Simulation summary

Q: What does rVV10 give for VZrHfTe6 (space group R3) (remark: another spin order may be lower)?
A: The total magnetic moment is 1.61 μB/formula unit.

Task: estimate the r2SCAN+rVV10 result for RaBaBr4 (space group P4/mmm).
Answer: total magnetic moment 0.00 μB/formula unit

Q: What does r2SCAN+U give for h-FeYO3 (space group P63/mmc)?
A: The total magnetic moment is 0.00 μB/formula unit.

Task: estimate the r2SCAN+rVV10 result for Mg3Rh2Cu (space group P-3m1).
Answer: total magnetic moment 0.00 μB/formula unit

Task: estimate the r2SCAN result for β-BaB2O4.
Answer: total magnetic moment 0.00 μB/formula unit

Task: estimate the r2SCAN result for Au4Fe3 (space group I4/mmm).
Answer: total magnetic moment 9.15 μB/formula unit

Q: What does r2SCAN give for Rh7Nd3Sb4 (space group C2/m) (remark: 4f moments left out)?
A: The total magnetic moment is 0.00 μB/formula unit.

Task: estimate the r2SCAN result for Bi4Ge5IrO18 (space group Pm) (remark: the magnetic order is undecided).
Answer: total magnetic moment 1.00 μB/formula unit

Task: estimate the PBE result for AuLaSi (space group P63/mmc).
Answer: total magnetic moment 0.00 μB/formula unit

Task: estimate the r2SCAN+U result for CoCsO2 (space group Cmce).
Answer: total magnetic moment 0.00 μB/formula unit

Q: What does r2SCAN give for Pt6FeZr (space group P4/mmm)?
A: The total magnetic moment is 0.00 μB/formula unit.

Q: What does PBE+U give for Cs2FeCoF6 (space group P-3m1) (remark: another spin order may be lower)?
A: The total magnetic moment is 7.0 μB/formula unit.